Cs3RbCd2Cl8 [P-3m1] was studied in r2SCAN+rVV10, where its cell volume per atom equals 36.2 Å^3/atom.

Within r2SCAN+U, MgV$_2$O$_4$ [I4$_1$/a, no. 88] is found to have a Mg RMS displacement per axis at 298 K of 0.070 Å, a V RMS displacement per axis at 298 K of 0.062 Å and an O RMS displacement per axis at 298 K of 0.070 Å.